First-principles data

| Compound | Symmetry | Case | Method | Remark | Result |
|---|---|---|---|---|---|
| CaTiV2O8 | I-4m2 | - | PET-MAD-S 1.6 (machine-learned potential) | - | lowest q = 0 optical phonon frequency ν_opt (minus sign if imaginary) 75.19 1/cm |
| rhombohedral ZrLaN2 | R-3m | - | DFT (PBEsol) | - | lowest q = 0 optical phonon frequency ν_opt (minus sign if imaginary) 123.4 1/cm; 300 K lattice-scattering resistivity in the basal plane 15.57 μΩ-cm; phonon-induced electrical resistivity in the c direction at 300 K 17.02 μΩ-cm; electron-phonon coupling strength λ 0.452; mean free path le of conduction electrons at 300 K 8.396 nm |
| monoclinic AlIn3As3Sb | Pm | - | PET-MAD-S 1.6 (machine-learned potential) | - | lowest q = 0 optical phonon frequency ν_opt (minus sign if imaginary) 36.13 1/cm |
| monoclinic InHg2CuS4 | Cm | lattice fixed to that of CuHg2InSe4 | r2SCAN meta-GGA | doubtful: this method may have relaxed the cell to another structure than the given one | lowest q = 0 optical phonon frequency ν_opt (minus sign if imaginary) 25.21 1/cm |
| tetragonal CoRh4Zr5 | P4/mmm | - | PET-OMat-S (machine-learned potential) | - | lowest q = 0 optical phonon frequency ν_opt (minus sign if imaginary) 36.14 1/cm |
| tetragonal NbHfSc2Ge2 | P-4m2 | - | r2SCAN meta-GGA | - | lowest q = 0 optical phonon frequency ν_opt (minus sign if imaginary) 123.5 1/cm |
| orthorhombic TiPb2Se2S2 | Fmm2 | - | DFT (PBEsol) | - | lowest q = 0 optical phonon frequency ν_opt (minus sign if imaginary) 38.90 1/cm |
| monoclinic SnLa4Ge3 | Cm | biaxially strained by -3% in the (010) plane | PET-OMat-S (machine-learned potential) | - | lowest q = 0 optical phonon frequency ν_opt (minus sign if imaginary) 50.15 1/cm |
| tetragonal Au2VNb | P4/mmm | - | optB88-vdW | - | lowest q = 0 optical phonon frequency ν_opt (minus sign if imaginary) 72.96 1/cm |
| cubic In2LiPd | Fm-3m | - | HSE12s | - | lowest q = 0 optical phonon frequency ν_opt (minus sign if imaginary) 118.5 1/cm |
| rhombohedral SrRaSTe | R3m | under uniaxial strain of +3% in the [0001] direction | DFT (PBEsol) | - | lowest q = 0 optical phonon frequency ν_opt (minus sign if imaginary) 64.63 1/cm; average high-frequency dielectric constant 5.689; long-wavelength index of refraction (isotropic average) 2.385; birefringence n∥ − n⊥ relative to the optic axis 0.014 |
| Mg5ZnS2Te4 | P3m1 | -1.2% biaxial strain in the (0001) plane | PET-MAD-S 1.6 (machine-learned potential) | - | lowest q = 0 optical phonon frequency ν_opt (minus sign if imaginary) 23.88 1/cm |
| orthorhombic AgPt5 | Cmmm | lattice fixed to that of Pt5Cu | r2SCAN meta-GGA | - | lowest q = 0 optical phonon frequency ν_opt (minus sign if imaginary) 110.7 1/cm |
| dolomite-type BaB2TiO6 | - | - | r2SCAN meta-GGA | - | lowest q = 0 optical phonon frequency ν_opt (minus sign if imaginary) 88.98 1/cm |
| tetragonal PdLaGeO | P4/nmm | - | DFT (PBEsol) | - | lowest q = 0 optical phonon frequency ν_opt (minus sign if imaginary) -103.2 1/cm |
| tetragonal GaIn4P5 | I-4 | under uniaxial strain of -1.5% in the [100] direction | DFT (PBEsol) | - | lowest q = 0 optical phonon frequency ν_opt (minus sign if imaginary) 75.87 1/cm |
| Ca2HfTaSb4 | P2/m | - | HSEsol | - | lowest q = 0 optical phonon frequency ν_opt (minus sign if imaginary) 40.84 1/cm |
| tetragonal Al3Ru2Cd | P4/mmm | - | HSE06 hybrid DFT | - | lowest q = 0 optical phonon frequency ν_opt (minus sign if imaginary) 65.85 1/cm |
| tetragonal Zr2N | I41/amd | (001) plane strained biaxially by +4.5%, remaining dimensions unchanged | DFT (PBEsol) | - | lowest q = 0 optical phonon frequency ν_opt (minus sign if imaginary) 151.2 1/cm |
| NiCu2Sn4 | C2/m | - | DFT (PBEsol) | - | lowest q = 0 optical phonon frequency ν_opt (minus sign if imaginary) 73.76 1/cm |
| Zr4Al | I4/m | - | SevenNet-0 (machine-learned potential) | - | lowest q = 0 optical phonon frequency ν_opt (minus sign if imaginary) 87.58 1/cm |
| orthorhombic Al6Fe3Ti2Hf | Imm2 | - | r2SCAN meta-GGA | - | lowest q = 0 optical phonon frequency ν_opt (minus sign if imaginary) 102.0 1/cm |
| trigonal TiCsO6I | P312 | biaxially strained by -2% in the (0001) plane | DFT (PBEsol) | - | lowest q = 0 optical phonon frequency ν_opt (minus sign if imaginary) 54.37 1/cm; average high-frequency dielectric constant 3.613; long-wavelength index of refraction (isotropic average) 1.901; birefringence n∥ − n⊥ relative to the optic axis -0.369 |
| Ba2CuAgGe6 | Amm2 | - | MACE-MPA-0 (machine-learned potential) | - | lowest q = 0 optical phonon frequency ν_opt (minus sign if imaginary) 55.48 1/cm |
| tetragonal SnGe6Si | I-4 | (001) plane strained biaxially by +3%, remaining dimensions unchanged | r2SCAN meta-GGA | - | lowest q = 0 optical phonon frequency ν_opt (minus sign if imaginary) 81.36 1/cm |
| rhombohedral Ti3S3Se2Te | R3 | - | r2SCAN+D3(BJ) | - | lowest q = 0 optical phonon frequency ν_opt (minus sign if imaginary) 102.3 1/cm |
| rhombohedral In2LaNaCl6 | R3 | - | HSE06 hybrid DFT | - | lowest q = 0 optical phonon frequency ν_opt (minus sign if imaginary) 32.85 1/cm |
| tetragonal Al4Pt2RhRu | P4mm | - | DFT (PBEsol) | - | lowest q = 0 optical phonon frequency ν_opt (minus sign if imaginary) 74.03 1/cm |
| rhombohedral Mg2CdS2Se | R3m | - | DFT (PBEsol) | - | lowest q = 0 optical phonon frequency ν_opt (minus sign if imaginary) 43.46 1/cm |
| orthorhombic VNb2TiN4 | Pmm2 | - | DFT (PBEsol) | - | lowest q = 0 optical phonon frequency ν_opt (minus sign if imaginary) 199.8 1/cm; electron-phonon coupling strength λ 0.337; mean free path le of conduction electrons at 300 K 5.620 nm |
| monoclinic Nb2Sc5O12 | C2/m | biaxially strained by -1% in the (100) plane | DFT (PBEsol) | - | lowest q = 0 optical phonon frequency ν_opt (minus sign if imaginary) 89.55 1/cm |
| CdHg3Te4 | I-42m | at 1 GPa | r2SCAN meta-GGA | - | lowest q = 0 optical phonon frequency ν_opt (minus sign if imaginary) 14.87 1/cm |